compound, space group, functional, lowest E_f (antisite pair) [eV]
monoclinic AgCd₂InS₄, "Cm, no. 8", r²SCAN+rVV10, 0.06